According to r2SCAN+rVV10, amorphous Zr51Ba28Ti21 oxide (remark: a learned potential made the glass) has a harmonic specific heat at 500 K of 0.501 kJ/(kg K) and a harmonic specific heat at 600 K of 0.516 kJ/(kg K).

According to r2SCAN+rVV10, glassy Se-Sb-Ge (20 at.% Sb and 15 at.% Ge, balance Se) (remark: a learned potential made the glass) has a harmonic specific heat at 100 K of 0.206 kJ/(kg K), a harmonic specific heat at 150 K of 0.242 kJ/(kg K), a harmonic specific heat at 200 K of 0.260 kJ/(kg K), a harmonic specific heat at 250 K of 0.269 kJ/(kg K), a harmonic specific heat at room temperature of 0.275 kJ/(kg K) and a harmonic specific heat at 400 K of 0.280 kJ/(kg K).